Ca2Ir2AlSn3 (Cm) by r²SCAN → mean Bader charge on calcium atoms 1.39 e, mean Bader charge on iridium atoms -2.18 e, mean Bader charge on aluminum atoms 1.51 e, mean Bader charge on tin atoms 0.03 e
barium zinc tin sulfide BaZnSnS4 (Fdd2) by r2SCAN and r2SCAN+rVV10 → highest linear electro-optical (Pockels) coefficient 2.29 pm/V, largest EO figure of merit n³r 24.3 pm/V, maximum electro-optic figure of merit n³r/ε (ε along the field) 3.24 pm/V
barium copper tin antimonide BaCuSnSb (Cmcm) by r2SCAN+rVV10 → calculated energy gap 0.0 eV
Ag on amorphous HfSiO4 by r²SCAN (remark: a learned potential made the glass) → work function of the metal surface exposed by separating the interface 4.001 eV, unrelaxed W_ad 0.303 J m-2
magnesium platinum germanide Mg5Pt4Ge (P4/mmm) by r²SCAN → ρλ along the worst axis 14.8 ×10⁻¹⁶ Ω m²
strontium lanthanum yttrium sulfide SrLaY2S4 (P2/m) by r²SCAN → size of the La NMR quadrupolar coupling C_Q 13.4 MHz, highest-frequency La NQR line 2.84 MHz
YCuSn2 (Cmcm) by r2SCAN, for the best-conducting or the mean polarisation → energy of the lowest-lying plasmon mode for the most conducting or the mean polarization 13.65 eV
barium bismuth gallium oxide BaBi2Ga2O7 (C2), temperature: 300 K by r²SCAN → cutoff frequency for 50% of the phonon heat transport in 100 nm grains 38 1/cm, cutoff frequency for 90% of the phonon heat transport in 100 nm grains 202 1/cm
bixbyite indium sesquioxide (Ia-3), nitrogen–gallium complex (N_O–Ga_In) by HSE (remark: the host may rearrange around Ga_In–N_O(+4)) → binding energy for Ga_In⁰ + N_O⁺⁴ → (Ga_In-N_O)⁺⁴ (positive if bound) 0.55 eV
Zr2ON2 (P1) by r²SCAN → single-crystal elastic constant C45 8.9 GPa, single-crystal elastic constant C46 0.4 GPa, single-crystal elastic constant C56 0.4 GPa
(10-2)-oriented thallium(I) dihydrogen phosphate surface (P21/c), outermost layer a half-occupied layer of Tl2H, subsurface O, from the bulk band edges by r²SCAN → valence band maximum below the vacuum level 6.2 eV
Ga2MgSiAs4 (I-42m), gallium-site zinc, under the most favorable growth conditions for the defect by r2SCAN with HSE06 band edges → formation energy with the Fermi level at midgap 0.24 eV
terbium platinum silicide TbPtSi (Pnma) by r²SCAN → mean Bader charge on terbium atoms 1.65 e, mean Bader charge on platinum atoms -1.69 e, mean Bader charge on silicon atoms 0.04 e
Lu-Ir-Al compound LuIrAl (P-62m), biaxially strained by -1.2% in the (0001) plane by r2SCAN+SOC → near-Fermi-level density of states (DOS, window half-width ≈ 0.2 eV) 0.627 states/eV per atom, strain energy per atom 0.696 meV per atom, mean in-plane stress σ_∥ (positive = tensile) -0.632 GPa
Zr3InC (Pm-3m) by SevenNet-l3i5 (machine-learned potential) → isotropic shear modulus μ (Hill approximation) 61.90 GPa, VRH-averaged elastic modulus E 163.7 GPa, c11 286.5 GPa, c12 86.66 GPa, c44 44.46 GPa, Poisson's ratio (Hill) 0.322
Mg-Rh-Pd compound Mg8RhPd2 (C2/m) by r²SCAN → g(E_F) 0.36 per eV per atom
Ba-Ca-Pb compound BaCaPb (Pnma), P = 2 GPa by r²SCAN → lattice constant a 8.756 angstrom, length of lattice vector b 5.270 angstrom, length of lattice vector c 9.504 angstrom, ρ 5.825 g cm⁻³, ⟨d_NN⟩ 3.328 angstrom, minimum first-shell distance around Ba 3.552 angstrom
CsTlY2S4 (P-6m2) by r2SCAN+rVV10 → calculated lowest direct bandgap 2.94 eV, calculated band gap including spin-orbit coupling 2.00 eV
thallium yttrium oxide TlYO3 (P-3c1) by G0W0 with spin-orbit coupling → calculated energy gap 2.4 eV
Ba-Sr-Al-Sn compound Ba3Sr2Al5Sn (P-6m2) by r²SCAN → electric field gradient V_zz at Sr 1.27 ×10²¹ V/m², (V_xx − V_yy)/V_zz at the Sr site 0.00, size of the Sr NMR quadrupolar coupling C_Q 9.39 MHz, highest-frequency Sr NQR line 1.56 MHz, electric field gradient V_zz at Sn 8.59 ×10²¹ V/m², (V_xx − V_yy)/V_zz at the Sn site 0.00
BaPbHgO2Cl2 (Cm) by TPSS (remark: doubtful: it includes the strain energy of another functional's geometry) → enthalpy of formation -1.6 eV per atom
La-Ir-Al compound LaIr2Al3 (Cmcm) by r²SCAN → near-Fermi-level density of states (DOS, window half-width ≈ 0.4 eV) 0.439 states/eV per atom
Ni7Ag2 (P-31m), neutral Ni vacancy (next to 6 Ag and 6 Ni), 27-atom cell by PBEsol+DMFT → max. long-lived d moment (PM state) 0.415 Bohr magnetons, instantaneous d-shell moment (maximum over sites) 1.035 Bohr magnetons
gallium aluminum nitride GaAl2N3 (Cc), gallium vacancy defect by r2SCAN with HSE06 band edges → transition level ε(-2/-3) measured from the VBM 3.30 eV, transition level ε(-2/-3) measured down from the CBM 1.26 eV